First-principles data

CaB2O4 (Pbcn) | r²SCAN | unit-cell volume: 307.7 Å³ | number of formula units Z: 4
Bi2NpO6 (Pnnm) | r²SCAN | unit-cell volume (18 atoms): 304.9 Å³
2H-tantalum disulfide | optB88-vdW | unit-cell volume (Z = 2): 117.4 Å³
SbI3 (antimony triiodide) (P63) | PET-OMat-S+D3(BJ) (machine-learned potential) | unit-cell volume (8 atoms): 324.6 Å³ | volume per atom: 40.57 Å³